First-principles data

formula; space group; method; result
BaTlIO6; P-31c; r2SCAN meta-GGA; "principal component of the electric field gradient at the thallium site 17.9 ×10²¹ V/m²; Tl-site field-gradient asymmetry parameter 0.00; principal component of the electric field gradient at the barium site -7.08 ×10²¹ V/m²; Ba-site field-gradient asymmetry parameter 0.00; Ba quadrupolar coupling constant CQ (absolute value) 40.4 MHz; highest nuclear quadrupole resonance frequency of barium 20.2 MHz"
Au2Cu3; C2/m; r2SCAN meta-GGA; "Bader volume averaged over Cu sites 11.4 Å3; Bader volume averaged over Au sites 18.0 Å3"
MgMnNi2C; P4/mmm; r2SCAN meta-GGA; "number of 3d electrons per manganese atom in filled states 5.7; occupied Mn 3d band center relative to the Fermi level -2.91 eV; number of 3d electrons per nickel atom in filled states 8.8; occupied Ni 3d band center relative to the Fermi level -2.09 eV; number of 2p electrons per carbon atom in filled states 3.6; occupied C 2p band center relative to the Fermi level -5.30 eV"
WTl2CsBr8; P2/m; HSE06 hybrid DFT; max. abs. magnetic moment per W atom (within atomic spheres) 0.85 Bohr magnetons